DFT results

orthorhombic Sn₂PbPo₃ in Immm, No. 71 was studied in r²SCAN+rVV10, where its −ε′/ε″ (633 nm) equals 0.81, its solar-weighted absorptance of an optically thick sample equals 24 %, its visible light transmittance of a 10 nm film equals 10 %, its hyperbolic bandwidth equals 0.00 eV and its mean imaginary part of the interband dielectric function from 800 to 2500 nm equals 65.

Within DFT-r2SCAN, cubic Ni₂₀Mg₃P₆ in Fm-3m, No. 225 is found to have a −ε′/ε″ (633 nm) of 0.35, a solar-weighted absorptance of an optically thick sample of 42 %, a visible light transmittance of a 10 nm film of 31 % and a mean imaginary part of the interband dielectric function from 800 to 2500 nm of 46.